Crystal & Symmetry & System & Method & Remark & Result \\
\hline
Sc$_6$GeP$_2$Se$_3$ & C2/m & - & r²SCAN & - & elastic constant C$_{11}$ 193 GPa; elastic constant C$_{12}$ 35.6 GPa; elastic constant C$_{13}$ 39.4 GPa; elastic constant C$_{22}$ 169 GPa; elastic constant C$_{23}$ 67.2 GPa; elastic constant C$_{33}$ 162 GPa \\
Li3TiV4O8 & C2/m & - & r2SCAN+U shifted to the HSE06 gap & - & refractive index along the b axis at 589 nm 2.07; refractive index at 589 nm in a direction 54° from the a axis 2.51; refractive index at 589 nm at 19° to the c axis 3.08 \\
ScRhF6 & R-3 & interstitial Rh & HSE06 & - & (0/-) thermodynamic transition level above the valence band edge 4.27 eV; (0/-) thermodynamic transition level below the conduction band edge 0.05 eV \\
LaS2 & Pnma & N on S's site, site 4c at 0.1 0.25 0.66, in the growth that favours it most & r2SCAN with HSE06 band edges & - & defect formation energy of the +1 charge state for E$_F$ at the valence band edge 2.87 eV; defect formation energy of the 0 charge state for E$_F$ at the valence band edge 3.00 eV; defect formation energy of the -1 charge state for E$_F$ at the valence band edge 4.04 eV \\
CsRb$_4$H$_5$ & Immm & - & r2SCAN+rVV10 & - & mean Bader effective charge Q$_B$ of Cs 0.75 e; mean Bader effective charge Q$_B$ of Rb 0.77 e; mean Bader effective charge Q$_B$ of H -0.77 e \\
Ga(SO$_4$)F & P$\bar{1}$ & - & r²SCAN & without LO-TO splitting & top zone-centre optical mode 1205 cm⁻¹ \\
TiPdAgIn & F-43m & - & r²SCAN & - & interband part of Im ε(ω) at a photon energy of 0.5 eV 31; interband part of Im ε(ω) at a photon energy of 0.75 eV 33; interband part of Im ε(ω) at a photon energy of 1 eV 42; interband part of Im ε(ω) at a photon energy of 1.25 eV 25; interband part of Im ε(ω) at a photon energy of 1.5 eV 16; interband part of Im ε(ω) at a photon energy of 2 eV 13 \\
WFe$_4$Al$_3$ & P4/mmm & - & r²SCAN & - & W 5d orbital occupancy per atom 5.0; centre of gravity of the occupied W 5d states with respect to the Fermi energy -2.67 eV; Fe 3d orbital occupancy per atom 6.9; centre of gravity of the occupied Fe 3d states with respect to the Fermi energy -2.34 eV; Al 3p orbital occupancy per atom 2.4; centre of gravity of the occupied Al 3p states with respect to the Fermi energy -4.00 eV \\
SrSiN$_2$ & P2$_1$/c & - & r²SCAN & - & modulus of rigidity 39 GPa; E 104 GPa \\
LiDySe$_2$ & R$\bar{3}$m & - & r²SCAN & - & elastic constant C$_{11}$ 102 GPa; elastic constant C$_{12}$ 27.5 GPa; elastic constant C$_{13}$ 20.4 GPa; elastic constant C$_{33}$ 69.7 GPa; elastic constant C$_{44}$ 19.1 GPa; elastic constant C$_{14}$ -3.3 GPa \\
Ga2Te2S & Imm2 & - & r2SCAN+rVV10 & - & elastic constant C$_{11}$ 78.4 GPa; elastic constant C$_{12}$ 5.5 GPa; elastic constant C$_{13}$ 17.1 GPa; elastic constant C$_{22}$ 97.8 GPa; elastic constant C$_{23}$ 18.2 GPa; elastic constant C$_{33}$ 35.6 GPa \\
ZnInAsTe & R3m & (11$\bar{2}$0)-oriented surface, film 10.7 angstroms in thickness & optB86b-vdW & - & VBM depth below vacuum 5.15 eV \\